Calculated properties

Crystal & Symmetry & Method & Bulk modulus [GPa] \\
\hline
orthorhombic intermetallic Ba3Au2Zn2 & No. 71 & r²SCAN & 30 \\
CdZn3Se3Te & P3m1 & optPBE-vdW & 47 \\
tetragonal intermetallic Sc5Ni4Zn & No. 123 & r²SCAN & 107 \\
triclinic Lu4Hf3O12 (lutetium hafnium oxide) & No. 2 & r²SCAN & 182 \\
cubic yttrium ruthenate (Y2Ru2O7) & No. 227 & r²SCAN & 208 \\
stannite copper manganese tin selenide & No. 121 & r²SCAN & 61 \\
hexagonal intermetallic CaAu2Al & No. 194 & r²SCAN & 67 \\
NbIrSi & Pnma & r²SCAN & 263 \\
trigonal titanium(III) sulfide (Ti2S3) & No. 163 & r²SCAN & 85 \\
orthorhombic intermetallic SrLaMg4Pt2 & No. 38 & r²SCAN & 54 \\
CdHgZnSe3 & P3m1 & PBEsol & 54 \\
hexagonal YbRh3B2 (ytterbium rhodium boride) & No. 191 & r²SCAN & 216 \\
tetragonal Ta3B2 (tantalum boride) & No. 127 & r²SCAN & 273 \\
orthorhombic intermetallic MnFeCo2 & No. 44 & r²SCAN & 173 \\
rhombohedral intermetallic BaAg2Ga & No. 166 & SevenNet-l3i5 (machine-learned potential) & 46 \\
orthorhombic MnAlF5 (manganese aluminum fluoride) & No. 63 & r2SCAN+U & 96 \\